Computed values

We ran r²SCAN on Ba7B30 (P4/mmm, no. 123) and found that its volume of the unit cell (Z = 1) is 498.0 Å³.
We ran r2SCAN+U on SrNpIrO6 (P-31c) and found that its unit-cell volume (18 atoms) is 270.2 Å³.
We ran r2SCAN+rVV10 on PbSnTeSe (Cm) and found that its volume of the conventional unit cell (16 atoms) is 494.8 Å³.
We ran LDA on WS3 (Pm-3m) and found that its cell volume (4 atoms) is 98.13 Å³ and its volume per atom is 24.53 Å³.
We ran LDA on defect chalcopyrite Al2HgSe4 and found that its cell volume V is 341.9 Å³, its number of atoms in the cell is 14 and its volume per atom is 24.42 Å³.
We ran PBEsol on SnAuBa (P-6m2, no. 187) and found that its unit cell volume (Z = 1) is 88.30 Å³.
When CrCoPr2O6 (R-3, no. 148) is calculated with r²SCAN (remark: doubtful: the cell isn't fully relaxed), the unit-cell volume (hexagonal axes) is 343.3 Å³, the number of formula units Z is 3 and the volume per atom is 11.44 Å³.
We ran r²SCAN on WP (tungsten phosphide) (I41md, no. 109) and found that its cell volume V (8 atoms) is 115.8 Å³ and its volume per atom is 14.48 Å³.
We ran SevenNet-0+D3(BJ) (machine-learned potential) on PdZr2S6 (P-1, no. 2) (remark: doubtful: it relaxed to a cell whose proportions differ from the given one's by over 8%) and found that its conventional cell volume is 170.0 Å³, its number of atoms in the cell is 9 and its volume per atom is 18.89 Å³.
We ran rev-vdW-DF2 on InZnI3 (C2/m) and found that its cell volume V (20 atoms) is 764.7 Å³.
We ran r2SCAN+SOC on SnHgCuAuS4 (I-4, no. 82) and found that its conventional cell volume is 361.6 Å³ and its number of formula units Z is 2.
When In3AlRh2Au2Fe4Hf4 (Fmm2, no. 42) is calculated with HSE06 (remark: doubtful), the volume of the unit cell (64 atoms) is 1094 Å³.